First-principles data

Q: What does r²SCAN give for cubic Ti₃Ga [Pm3̄m]?
A: The conventional cell volume (Z = 1) is 64.32 Å³ and the volume per atom is 16.08 Å³.

Q: What does MACE-MPA-0 (machine-learned potential) give for PtNi3O6 [R3]?
A: The unit-cell volume (hexagonal axes, 30 atoms) is 308.4 Å³.

Task: estimate the GFN1-xTB (tight binding) result for hexagonal NbWS₄ [P6̄m2].
Answer: unit cell volume 100.7 Å³, number of formula units Z 1 and volume per atom 16.78 Å³

Q: What does PBEsol give for rock-salt SnAs [Fm3̄m]?
A: The unit cell volume (Z = 4) is 186.8 Å³.